Computed values

Q: What does r²SCAN+rVV10 give for Sr$_{2}$BC$_{3}$N$_{3}$ [Cm, monoclinic]?
A: The volume is 16 Å^3/atom.